Simulation summary

Compound	Space group	System	Theory	Remark	Result
SrMn₂As₂	P-3m1	-	vdW-DF3-opt2	-	formation enthalpy -0.56 eV per atom
C₈H₈N₄S	P-1	-	r2SCAN+rVV10	-	second-order elastic constant C11 26.7 GPa; second-order elastic constant C12 10.5 GPa; second-order elastic constant C13 11.1 GPa; second-order elastic constant C22 19.5 GPa; second-order elastic constant C23 5.8 GPa; second-order elastic constant C33 42.8 GPa
BiAsTeSe₂	R3m	n-type conduction	HSE06 with spin–orbit coupling	-	maximum power factor divided by relaxation time at 300 K 3.3 ×10¹⁰ W/(m K² s); maximum power factor divided by relaxation time at 600 K 9.5 ×10¹⁰ W/(m K² s); maximum power factor divided by relaxation time at 900 K 23 ×10¹⁰ W/(m K² s)
parawollastonite-type CdSiO₃	-	ε = +2% along [010], all other strain components zero	HSEsol	doubtful	directionally averaged hole effective mass (harmonic mean) 3.010 m_0
Hg₂SiSe₃S	P1	-	HSE	doubtful: it includes the strain energy of another functional's geometry	energy relative to the composition-weighted average of Hg₂SiS₄ and Hg₂SiSe₄ in their I-4 forms 1.860 meV/atom
Sc2Rh2Au	P4/mbm	-	r²SCAN	-	electronic DOS at the Fermi energy 0.51 per eV per atom
Cs₂CdGe₄	Fddd	-	r²SCAN	-	mass density 4.13 g/cm3; decomposition energy ΔEd (compound minus competing phases) 25 meV/atom; atomization energy per atom 2.74 eV per atom
HfVRu₂	Fm-3m	-	r²SCAN	-	reflectance at 450 nm 61 %; reflectance at 550 nm 59 %; reflectance at 633 nm 59 %; reflectance at 650 nm 59 %
Fr₂MoI₆	Fm-3m	-	r2SCAN+U+rVV10	-	formation enthalpy -0.98 eV per atom
LaCoHf2N4	Cmcm	-	r²SCAN	-	average Bader volume of La 17.9 Å3; average Bader volume of Co 9.5 Å3; average Bader volume of Hf 10.8 Å3; average Bader volume of N 12.9 Å3
Y₂PdGe	Amm2	-	r²SCAN	-	per-atom electron population of the occupied Y(4d) states 1.9; yttrium 4d band centre (filled states only, Fermi level at zero) -2.01 eV; per-atom electron population of the occupied Pd(4d) states 9.3; palladium 4d band centre (filled states only, Fermi level at zero) -3.37 eV; per-atom electron population of the occupied Ge(4s) states 1.4; germanium 4s band centre (filled states only, Fermi level at zero) -8.45 eV
YIrIn	C2/m	-	GGA-PBEsol	without LO-TO splitting	top zone-centre optical mode 194 cm-1
PdSe	P42/m	-	r²SCAN	-	average phonon frequency of the Pd atoms 143 cm-1; average phonon frequency of the Se atoms 185 cm-1
NbSn₂S₆	C2/m	-	GGA-PBEsol	-	density of states N(E) averaged over approximately EF ± 0.2 eV 0.221 states/eV per atom
ordered Hg₀.₅Zn₀.₅S	R3m	-	r²SCAN	-	bulk modulus B0 66 GPa
P63/mmc LaSeF(10-10) on F-43m SiGe(110)	-	-	r2SCAN+rVV10	-	work of separation 0.661 J/m2; minimum interfacial distance 1.70 Å; interface dipole barrier -0.970 eV